Formula & Space group & Theory & Result \\
\hline
AlRu$_{2}$Ti & #123 & SevenNet-l3i5 (machine-learned potential) & volume of the unit cell 56.67 Å³; number of formula units Z 1 \\
La$_{3}$SbO$_{3}$ & #12 & r2SCANh & cell volume (28 atoms) 620.2 Å³; volume per atom 22.15 Å³ \\
Na$_{2}$O (disodium oxide) & #136 & hybrid DFT (HSE06) & conventional cell volume 98.72 Å³; number of atoms in the cell 6 \\
AgLa$_{2}$F$_{8}$ & #12 & optB88-vdW & unit-cell volume (Z = 2) 356.1 Å³ \\